Calculated properties

With r²SCAN0, we obtain for LiIn [Fd-3m] a volume of the unit cell of 311.0 Å³ and a number of atoms in the cell of 16.

Calculations on strontium metatantalate [C2/m, monoclinic] with LDA yield a unit cell volume of 256.2 Å³, a number of formula units Z of 2 and a volume per atom of 14.23 Å³.